BaSrTiSnO6 [F-43m, cubic]; SevenNet-l3i5 (machine-learned potential); unit cell volume 539.7 Å³; number of atoms in the cell 40; volume per atom 13.49 Å³
Zr4Pd2N [Fd-3m, cubic]; r²SCAN; unit cell volume (112 atoms) 1947 Å³; volume per atom 17.38 Å³
Y2SiGeO7 [Cm, monoclinic]; PBEsol; unit cell volume (22 atoms) 296.6 Å³
Ce7Ni3 [P6_3mc, hexagonal]; rev-vdW-DF2; unit cell volume (Z = 2) 457.4 Å³
Ta6V2Au [Immm, orthorhombic]; PBEsol; unit cell volume 298.9 Å³; number of formula units Z 2
AlBP2 [P3m1, trigonal]; PBEsol; unit cell volume 63.13 Å³; number of formula units Z 1; volume per atom 15.78 Å³
C15 YNi2; PBEsol; unit cell volume 353.2 Å³; number of atoms in the cell 24
AgAl [P42/mmc]; HSE06; unit cell volume (8 atoms) 134.2 Å³
Zr2CO [R-3m, rhombohedral]; MACE-MPA-0 (machine-learned potential); unit cell volume (hexagonal axes, 12 atoms) 152.5 Å³
Cu3Al [R-3m]; mBEEF; unit cell volume (hexagonal axes) 147.5 Å³; number of atoms in the cell 12
Cs2FeCdGe6N6 [Fm-3m]; PBE; unit cell volume (Z = 4) 1977 Å³
HfZr2Ni4Bi2Sb2 [I-42m, tetragonal]; r²SCAN; unit cell volume 455.0 Å³; number of atoms in the cell 22
TaNbC [Cm]; PBEsol; unit cell volume 246.0 Å³; number of formula units Z 6
La4InAl3 [Amm2]; PBE; unit cell volume 440.8 Å³; number of formula units Z 2; volume per atom 27.55 Å³
MgHgPbGeAs4 [C2, monoclinic]; GAM; unit cell volume (16 atoms) 475.8 Å³; volume per atom 29.74 Å³
LuIn2Ga [P4/mmm]; PW91; unit cell volume (4 atoms) 90.86 Å³